We ran LDA on UIrSb [F-43m] and found that its N(E) within ~0.2 eV of EF is 2.248 states/eV per atom, its average Fermi velocity is 0.683 10⁵ m/s, its spin polarization near the Fermi level is 79.45 % and its highest spin magnetic moment among all atomic sites is 1.871 μB.

We ran r²SCAN on SrCd2Ge2 [I4/mmm] and found that its N(E) within ~0.2 eV of EF is 0.371 states/eV per atom.